* Rb2HgMnCl6 (rubidium mercury manganese chloride) (Fm-3m, No. 225), transition: Néel: r2SCAN+U fit to orders, mean field Néel temperature in the mean-field approximation from a fit to the energies of magnetic configurations 42 K
* LiV4OF7 (P4mm), transition: Néel: r2SCAN+U fit to orders Néel temperature in the mean-field approximation from a fit to the energies of magnetic configurations 550 K, Weiss constant from a fit to ordered spin states -690 K, magnon bandwidth from energy mapping 99 meV, magnon velocity from energy mapping 27.2 km/s
* Ba2CoWO6 (barium cobalt tungsten oxide) (Fm-3m, No. 225), transition: Néel: r2SCAN+U fit to orders Néel temperature in the mean-field approximation from a fit to the energies of magnetic configurations 28 K, Weiss constant from a fit to ordered spin states -28 K, magnon bandwidth from energy mapping 5 meV
* Na3NiO3 (sodium nickel oxide) (Cmc21, No. 36), transition: Néel: r2SCAN fit to orders, mean field Néel temperature in the mean-field approximation from a fit to the energies of magnetic configurations 474 K
* NaFeO2 (sodium iron oxide) (C2, No. 5), transition: Néel: r2SCAN+U fit to orders, mean field Néel temperature in the mean-field approximation from a fit to the energies of magnetic configurations 1204 K
* KCoO2 (potassium cobalt oxide) (I-42d, No. 122), transition: Néel: r2SCAN+U fit to orders, mean field Néel temperature in the mean-field approximation from a fit to the energies of magnetic configurations 1131 K
* KNiCoF6 (potassium nickel cobalt fluoride) (Cccm, No. 66), transition: Néel: r2SCAN+U fit to orders, mean field Néel temperature in the mean-field approximation from a fit to the energies of magnetic configurations 523 K
* CsCoO2 (cesium cobalt oxide) (I-42d, No. 122), transition: Néel: r2SCAN+U fit to orders, mean field Néel temperature in the mean-field approximation from a fit to the energies of magnetic configurations 1165 K
* cubic perovskite MnTlCl3, transition: Néel: r2SCAN+rVV10 fit to orders, mean field Néel temperature in the mean-field approximation from a fit to the energies of magnetic configurations 297 K
* CoIBr (I212121, No. 24), transition: Néel: r2SCAN+U fit to orders Néel temperature in the mean-field approximation from a fit to the energies of magnetic configurations 103 K, Weiss constant from a fit to ordered spin states -103 K, magnon bandwidth from energy mapping 18 meV, magnon velocity from energy mapping 7.3 km/s
* SrCrSb (strontium chromium antimonide) (P4/nmm, No. 129), transition: Néel: r2SCAN fit to orders Néel temperature in the mean-field approximation from a fit to the energies of magnetic configurations 1349 K, Weiss constant from a fit to ordered spin states -1335 K, magnon bandwidth from energy mapping 148 meV, magnon velocity from energy mapping 43.3 km/s
* Rh2O3(II)-type Cr2O3, transition: Néel: r2SCAN+U fit to orders Néel temperature in the mean-field approximation from a fit to the energies of magnetic configurations 181 K, Weiss constant from a fit to ordered spin states 0.0 K, magnon bandwidth from energy mapping 45 meV, magnon velocity from energy mapping 6.0 km/s [lab value: Cr2O3 (Al2O3 type, R-3c): Curie-Weiss temperature -485 K]
* LiTl2FeCl6 (P4/mbm), transition: Néel: r2SCAN+U+rVV10 fit to orders, mean field Néel temperature in the mean-field approximation from a fit to the energies of magnetic configurations 557 K
* FeLaO3 perovskite (Pnma, No. 62), transition: Néel: r2SCAN+U fit to orders, mean field Néel temperature in the mean-field approximation from a fit to the energies of magnetic configurations 887 K
* Fe2TiO5 (Cc), transition: Néel: r2SCAN+U fit to orders Néel temperature in the mean-field approximation from a fit to the energies of magnetic configurations 575 K, Weiss constant from a fit to ordered spin states -614 K, magnon bandwidth from energy mapping 63 meV, magnon velocity from energy mapping 21.6 km/s
* Cs2MgMnF6 (cesium magnesium manganese fluoride) (P4/mmm, No. 123), transition: Néel: r2SCAN+U fit to orders, mean field Néel temperature in the mean-field approximation from a fit to the energies of magnetic configurations 29 K
* CaFe2O4 (Cmc21), transition: Néel: r2SCAN+U fit to orders Néel temperature in the mean-field approximation from a fit to the energies of magnetic configurations 1208 K, Weiss constant from a fit to ordered spin states -1231 K, magnon bandwidth from energy mapping 127 meV, magnon velocity from energy mapping 34.3 km/s [lab value: CaFe2O4 (Pnma): Curie-Weiss temperature -580 K]
* α-MnO2, transition: Néel: r2SCAN+U fit to orders Néel temperature in the mean-field approximation from a fit to the energies of magnetic configurations 158 K, Weiss constant from a fit to ordered spin states -12 K, magnon bandwidth from energy mapping 34 meV, magnon velocity from energy mapping 5.2 km/s [lab value: MnO2 (phase not stated): Curie-Weiss temperature -480 K]